Task: estimate the MACE-MPA-0 (machine-learned potential) result for tetragonal CaPt3Sc2 (P4/mmm).
Answer: elastic modulus C44 38.09 GPa, ν (Hill average) 0.325, polycrystalline longitudinal sound velocity 3.683 km/s, speed of sound (shear waves, polycrystal) 1.874 km/s and Debye temperature from elastic constants 233.7 K

Q: What does r²SCAN give for monoclinic CoFe (C2/m)?
A: The heat of formation is -0.1 eV atom⁻¹.

Q: What does r²SCAN give for the pyrochlore Ca2Ir2O7 (110) surface (top layer CaIrO3, then 2 O)?
A: The vacuum work function is 5.1 eV.

Task: estimate the r²SCAN result for BaSr7 (Fm-3m).
Answer: 5p-projected electron count per Ba site in the occupied bands 6.0 and EF-referenced center of mass of the occupied Ba 5p partial DOS -14.60 eV

Q: What does the study of adsorption in HSE06+D4 (starting from r2SCAN+rVV10's structures) give for the orthorhombic Ag2MoO4 (010) surface (Cmcm) (slab: large)?
A: The energy of adsorption of CO from the D4-corrected HSE06 hybrid functional is -0.41 eV.

Q: What does r²SCAN give for rhombohedral F3Rh (R-3c)?
A: The 4d-projected electron count per Rh site in the occupied bands is 7.0, the rhodium 4d band centre (filled states only, valence band top at zero) is -2.25 eV, the 2p-projected electron count per F site in the occupied bands is 5.5 and the fluorine 2p band centre (filled states only, valence band top at zero) is -5.02 eV.

Q: What does r²SCAN give for Ti3Te (P21/m)?
A: The Ti–Ti nearest-neighbor distance is 2.77 angstrom and the Ti–Te nearest-neighbor distance is 2.80 angstrom.

Q: What does r²SCAN give for tetragonal Al2Rh2Sr (P4/nmm)?
A: The interband ε2 at 0.5 eV is 74, the interband ε2 at 0.75 eV is 45, the interband ε2 at 1 eV is 39, the interband ε2 at 1.25 eV is 35, the interband ε2 at 1.5 eV is 27 and the interband ε2 at 2 eV is 17.

Task: estimate the vdW-DF-cx result for neutral antisite Zn on the Pt sublattice in tetragonal CuPt2Zn (P4/mmm) (supercell of 32 atoms).
Answer: electronic density of states near the Fermi level (within about 0.4 eV) 0.434 states/eV per atom

Q: What does r2SCAN+rVV10 shifted to the HSE06 gap give for Pb3SnBr6Cl2 (C2/m)?
A: The optical absorption edge at 1 μm⁻¹ (direct transitions only) is 3.00 eV, the calculated optical absorption onset relative to Eg is 0.22 eV, the optical absorption edge at 10 μm⁻¹ (direct transitions only) is 3.44 eV, the absorption coefficient at 589 nm from direct transitions is 0.00 per μm and the photovoltaic efficiency limit of a 0.5 μm film from direct optical transitions is 4.1 %.

Task: estimate the r2SCAN+rVV10 result for orthorhombic Cl3FK2Pt (Amm2).
Answer: effective mass of electrons 0.91 m_0

Q: What does r2SCAN+U give for monoclinic O6ScV2 (Cm)?
A: The main component Vzz of the EFG tensor at Sc is 6.63 ×10²¹ V/m², the (Vxx − Vyy)/Vzz at the Sc site is 0.21, the size of the Sc NMR quadrupolar coupling CQ is 35.3 MHz and the highest ν_NQR(Sc) is 7.53 MHz.

Q: What does r2SCAN+rVV10 with HSE06 band edges give for rock-salt KF(100) on a cubic ZrO2(111) substrate?
A: The barrier height for holes going from KF to ZrO2 is -1.27 eV and the barrier height for electrons going from ZrO2 to KF is 2.14 eV.

Task: estimate the r²SCAN result for tetragonal Cu12SiZn3 (P4/mmm).
Answer: Cu–Cu nearest-neighbor distance 2.51 angstrom, Cu–Si nearest-neighbor distance 2.51 angstrom and Cu–Zn nearest-neighbor distance 2.56 angstrom

Task: estimate the r²SCAN result for Ag2CdSiS4 (Pmn21) (remark: signs depend on the cell's orientation).
Answer: second-order nonlinear coefficient d33 16.1 pm/V, second-order nonlinear coefficient d32 -4.78 pm/V and second-order nonlinear coefficient d31 -3.21 pm/V

Q: What does r²SCAN give for tetragonal CrGeRh2 (I4/mmm)?
A: The resistivity–mean free path product along the worst axis is 32.9 ×10⁻¹⁶ Ω m².

Q: What does r²SCAN give for tetragonal N3OReTaZn (P-4m2)?
A: The average volume per atom is 11 Å³/atom.

Q: What does PBEsol+DMFT give for cubic CoFeMnV (F-43m)?
A: The max. long-lived d moment (PM state) is 2.077 μ_B and the largest unscreened (instantaneous) d-shell local moment is 2.779 μ_B.

Q: What does r2SCAN+D4 give for monoclinic CY3 (C2/m)?
A: The average volume per atom is 26 Å³/atom.

Q: What does r²SCAN give for monoclinic CdCu2S3SiTe (Cm)?
A: The heat of formation is -0.5 eV atom⁻¹.

Task: estimate the HSE06 result for tetragonal Ba3O5S2Sn2 (I4/mmm).
Answer: calculated energy band gap 1.6 eV

Q: What does r2SCAN+D3(BJ) give for CdClI (P-1)?
A: The unit-cell parameter a is 4.113 angstrom, the lattice parameter b is 6.870 angstrom, the c-axis length is 7.246 angstrom, the calculated density is 4.984 g/cm^3 and the mean nearest-neighbour distance is 2.738 angstrom.

Q: What does r²SCAN give for rhombohedral Co2MnNiTe6 (R3)?
A: The magnitude of the Ni spin magnetic moment with spin-orbit coupling is 0.37 μ_B, the magnitude of the Co spin magnetic moment with spin-orbit coupling is 1.02 μ_B, the magnitude of the Mn spin magnetic moment with spin-orbit coupling is 3.79 μ_B and the total spin mag. moment incl. SO coupling is 5.37 μB per formula unit.

Task: estimate the r2SCAN + SOC result for orthorhombic BaP (Pbca).
Answer: spin-splitting energy ΔE (VB) 0.00 meV, linear spin-splitting coefficient for holes 0.00 eV Å, spin-orbit-induced spin splitting in the conduction band 0.00 meV and spin-splitting coefficient αCB 0.00 eV Å